Simulation summary

| Crystal | Space group | Case | Method | Remark | E_surf [J m-2] |
|---|---|---|---|---|---|
| monoclinic Ag3SbTe4 | C2/m, No. 12 | (021)-oriented surface, terminated by Te over Ag3SbTe2 | r2SCAN+rVV10 | - | 0.46 |
| orthorhombic Ta2Ge | Pnma, No. 62 | (101)-oriented surface | r²SCAN | - | 2.26 |
| La3Ga | Pm-3m | (100) surface, ending in half a plane of La over LaGa | r²SCAN | - | 0.93 |
| hexagonal Bi2OsHf6 | P-62m, No. 189 | (10-10)-oriented surface | r²SCAN | - | 1.22 |
| L12 AgCu3 | - | (111)-oriented surface, terminated by AgCu3 over AgCu3 | r²SCAN | - | 1.29 |
| BaCaSi | Pnma | (100) surface, ending in Ba over Ca | r²SCAN | - | 0.58 |
| cubic SnCu7S8 | F-43m, No. 216 | (331)-oriented surface | r²SCAN | perhaps lowered by a distortion | 0.44 |
| Mg2Al4Si5O18 | Cccm | (130) surface | r²SCAN | - | 1.28 |